The point defect Vac$_\text{Ag}$ (q = 0) (4-fold site) in triclinic Ag$_{3}$As$_{2}$O$_{8}$ [P-1, no. 2] (26-atom simulation cell) was studied in r2SCAN, where its mean outward shift of the defect site's first shell of neighbours equals 0.048 Å and its largest shift of a host atom equals 0.494 Å. Within r2SCAN+rVV10, orthorhombic InGeP [Pmn2$_{1}$, no. 31] is found to have a bulk modulus of 70 GPa. Within r2SCAN+rVV10, recoil-free γ-ray resonance absorption by antimony-121 in orthorhombic Ba$_{4}$BiSbO [Cmcm, no. 63] is found to have an isomer shift against InSb (Sb) of 1.28 mm/s, a quadrupole coupling (Sb) of 2.07 mm/s, a field gradient Vzz (Sb) of -4.73 ×10²¹ V/m² and a field gradient's asymmetry (Sb) of 0.76. monoclinic Cs$_{3}$YTh$_{2}$Se$_{6}$ [C2/m, no. 12] was studied in r2SCAN+rVV10, where its calculated band gap with spin-orbit coupling equals 0.00 eV. Within PBEsol, Ta$_{3}$AlC$_{2}$ MAX phase (uniaxially strained by +1% along [1-100]) is found to have a lowest optical phonon at the zone centre (negative if imaginary) of 49.66 cm⁻¹. Within GW (G₀W₀@r2SCAN), orthorhombic RbDyZnTe$_{3}$ [Cmcm, no. 63] (remark: 4f levels left out) is found to have a calculated band gap of 2.7 eV. Within r2SCAN, rhombohedral Ti$_{4}$Mo$_{13}$Re$_{3}$S$_{32}$ [R3m, no. 160] is found to have a shear modulus of 43 GPa and a Young's modulus of 113 GPa. Cd on Hg's site in HgCdS2 [Pmn21] (in the growth that favours it most) was studied in r2SCAN+rVV10 with HSE06 band edges, where its formation energy with Fermi level at valence band top (charge +2) equals 0.41 eV and its formation energy with Fermi level at valence band top (charge 0) equals -0.09 eV. Within r2SCAN+U, tetragonal NiPtO$_{4}$ [I4$_{1}$md, no. 109] is found to have a bulk modulus of 195 GPa. triclinic CrSn$_{2}$V$_{3}$(PO$_{4}$)$_{6}$ [P1, no. 1] was studied in r2SCAN+U, where its other spins edge below the valence band top equals 1.39 eV and its other spins edge above the conduction band bottom equals 0.98 eV. Within PBEsol, tetragonal NaCu$_{2}$VSe$_{4}$ [P-42m, no. 111] is found to have a lowest optical phonon at the zone centre (negative if imaginary) of 61.49 cm⁻¹. Within r2SCAN, monoclinic Y$_{2}$NiIr$_{2}$ [C2/c, no. 15] is found to have an energy of formation of -0.7 eV/atom. monoclinic Co$_{2}$O(PO$_{4}$) [C2/c, no. 15] was studied in r2SCAN+U, where its Neel temperature equals 72 K, its mean field temperature equals 170 K, its Curie Weiss temperature equals 23 K, its magnon bandwidth equals 64 meV, its fastest magnon speed equals 5.9 km/s and its slowest magnon speed equals 3.5 km/s. Within PBEsol with spin–orbit coupling, cubic Ca$_{4}$Ir$_{7}$Sb$_{6}$ [Im-3m, no. 229] is found to have a plasma energy of 1.9 eV, a root mean square Fermi speed of 0.23 ×10⁶ m/s, a states of both spins at Fermi level of 0.49 per eV per atom, an electron phonon coupling lambda of 0.39, a transport electron phonon coupling of 0.36 and a phonon energy below which half of the transport coupling lies of 13 meV. MgZn4Se5 [P3m1] was studied in HSE06, where its calculated least direct gap equals 2.52 eV, its calculated band gap with spin-orbit coupling equals 2.37 eV and its calculated least direct gap with spin-orbit coupling equals 2.37 eV. Positive charge carriers (holes) in tetragonal Ag$_{2}$HgSiTe$_{4}$ [I-42m, no. 121] was studied in r2SCAN with spin–orbit coupling (remark: The undoped crystal's own electrons and holes change the coefficient by 10 μV/K or more up to 10¹⁸ per cm³ at 300 K, up to 10¹⁹ at 600 K and up to 10²⁰ at 900 K, and the second set's often at heavier doping and lower temperature too. Those values, of which some even have their sign reversed, hang on the gap, and on giving electrons and holes the same relaxation time. r2SCAN usually makes a gap too narrow. HSE06 gives these bands a gap of 0.48 eV), where its highest power factor over relaxation time (300 K) equals 9.0 ×10¹⁰ W/(m K² s), its highest power factor over relaxation time (600 K) equals 27 ×10¹⁰ W/(m K² s) and its highest power factor over relaxation time (900 K) equals 43 ×10¹⁰ W/(m K² s). Within HSE06, tetragonal Zn$_{5}$AgSi [P4/mmm, no. 123] is found to have a lowest optical phonon at the zone centre (negative if imaginary) of 75.94 cm⁻¹. Ba2CuAgSb2 [P-6m2] was studied in r2SCAN+rVV10, where its hydrostatic bulk modulus equals 46.6 GPa. Within HSE06, the point defect Zn$_\text{Ag}$ in orthorhombic AgZnPS$_{4}$ [Pna2$_{1}$, no. 33] is found to have a transition level above valence band (+1/-1) of 2.53 eV, a transition level below conduction band (+1/-1) of 0.86 eV, a transition level above valence band (-1/-3) of 3.32 eV and a transition level below conduction band (-1/-3) of 0.07 eV. Within HSE06, the (210) face of sillimanite (Al$_{2}$SiO$_{5}$) [Pnma, no. 62] (top layer a half layer of AlO, then a half layer of O, a half layer of O, a half layer of SiO$_{2}$, a half layer of Al, a half layer of SiO$_{2}$, a half layer of O, a half layer of O, AlO, Al, a half layer of AlO and O, from the bulk band edges) is found to have a surface electron affinity of 1.8 eV. orthorhombic BaZnS$_{2}$ [Pnma, no. 62] was studied in r2SCAN+rVV10, where its net moment equals 0.0 μB/atom. Within r2SCAN, orthorhombic V$_{3}$Rh [Cmcm, no. 63] is found to have an electrons per atom (filled shells, V 3d) of 3.9, a band centre from the Fermi level (filled shells, V 3d) of -1.89 eV, an electrons per atom (filled shells, Rh 4d) of 8.2 and a band centre from the Fermi level (filled shells, Rh 4d) of -3.98 eV. HfZrTi2S8 [P3m1] (-3% uniaxial strain along [11-20], other dimensions held) was studied in rVV10, where its lowest optical phonon at the zone centre (negative if imaginary) equals -28.00 cm⁻¹. hexagonal Sr$_{5}$Sb$_{3}$ [P6$_{3}$/mcm, no. 193] was studied in r2SCAN+rVV10, where its rms displacement at 298 K (Sr, c) equals 0.163 Å, its rms displacement at 298 K (Sr, perpendicular to c) equals 0.111 Å, its rms displacement at 298 K (Sb, c) equals 0.130 Å and its rms displacement at 298 K (Sb, perpendicular to c) equals 0.092 Å.